DFT results

Compound  Functional  Remark  System pressure [GPa]
glassy Si$_{39}$C$_{48}$N$_{13}$ (at.%, density 2.506 g/cm³)  r2SCAN+rVV10  a learned potential made the glass  -5.2
glassy Si$_{77}$C$_{15}$H$_{8}$ (at.%, density 2.190 g/cm³)  r2SCAN+rVV10  a learned potential made the glass  -3.9